First-principles data

Formula, Symmetry, Method, Remark, Enthalpy of formation [eV atom⁻¹]
HfTaC, Pnma, revTPSS, -, -0.67
GaAlTe₃, R32, GGA-PBEsol, -, -0.23
CrFeIr₂, P2/m, PET-OMat-S (machine-learned potential), -, -0.16
NaSbTe2, R3m, GGA-PBEsol, -, -0.42
InAl₅P₄As₂, P3m1, MS0, -, -0.65
SnGe₃Si₆, Imm2, MS0, doubtful: it includes the strain energy of another functional's geometry, 0.07
Gd₃InO₆, R-3, r2SCAN meta-GGA, -, -3.25
Y₆Rh₂Te₃S, C2/m, r2SCAN+rVV10, -, -1.44
Cs₂P₂Se₆, Immm, r2SCAN+rVV10, -, -0.67
Pb₂SeTe, Pmn2₁, DFT-LDA, doubtful: it includes the strain energy of another functional's geometry, -0.40
WNi₂, Cmcm, RPA@r2SCAN, -, -0.02
Y₆Ni₁₃Al₄, Im-3m, r2SCAN meta-GGA, -, -0.51
Ni₃Ag, Pm-3m, SCAN, doubtful: it includes the strain energy of another functional's geometry, 0.29
La₂BeO₄, Pnma, HSE06 hybrid DFT, -, -3.32
TaPt₂Cu, Pmmm, optB88-vdW, doubtful: it includes the strain energy of another functional's geometry, -0.51
SrCaI4, Cmmm, r2SCAN meta-GGA, -, -2.04